Computed values

Task: estimate the DFT-r2SCAN result for Hg3BeS4 (space group No. 121).
Answer: volume of the unit cell 358.4 Å³ and number of formula units Z 2

Q: What does r2SCAN0 give for BaMo2O4 (space group No. 74) (remark: doubtful: it relaxed to a cell whose proportions differ from the given one's by over 8%)?
A: The cell volume V (28 atoms) is 408.8 Å³.